Simulation summary

Calculations on a film of orthorhombic Ca3AsN (110) on zircon-type HfSiO4 (100) with r2SCAN+rVV10 yield an ideal work of separation (W_sep) of 1.01 J/m^2, a shortest film–substrate distance of 2.37 Å and an interface dipole Δ of -0.97 eV.
With r2SCAN+rVV10, we obtain for a film of tetragonal SnO (001) on α-CdP2 (100) an ideal work of separation (W_sep) of 0.49 J/m^2, a shortest film–substrate distance of 3.09 Å and an interface dipole Δ of -0.40 eV.
With r2SCAN+rVV10, we obtain for a film of fcc Al (111) on γ′-Cu3Al (001), coincidence cell 2 an ideal work of separation (W_sep) of 2.63 J/m^2, a shortest film–substrate distance of 2.43 Å and a ΔΦ (Al relative to Cu3Al) of -0.664 eV.
Calculations on Au(001) on Sb2O3(100) (valentinite structure) with r2SCAN+rVV10 (remark: this method failed a lab check: a work of adhesion's change between two substrates) yield a separation work of 0.560 J/m^2, an interfacial work of adhesion (bounded above by 2γ of the metal) of 0.559 J/m^2 and a Young–Dupré contact angle of 127 °.
Calculations on a film of α-Zn2SiO4 (11-20) on ferroelectric orthorhombic ZrO2 (110) with r2SCAN+rVV10 yield an ideal work of separation (W_sep) of 1.67 J/m^2, a shortest film–substrate distance of 1.99 Å and an interface dipole Δ of 1.92 eV.
With r2SCAN+rVV10, we obtain for a film of tetragonal Th2N2Te (103) on cubic InP (110) an ideal work of separation (W_sep) of 0.920 J/m^2, a shortest film–substrate distance of 1.75 Å and an interface dipole Δ of -1.25 eV.
With r2SCAN+rVV10, we obtain for Pm-3m TbZn(110) on Fm-3m ScSb(100) an ideal work of separation (W_sep) of 1.60 J/m^2, a shortest film–substrate distance of 2.77 Å and a ΔΦ (TbZn relative to ScSb) of -0.616 eV.
Calculations on a film of A15 Cr3Si (110) on cubic GaAs (110) with r2SCAN+rVV10 (remark: this method failed a lab check: work of separation) yield an ideal work of separation (W_sep) of 3.35 J/m^2.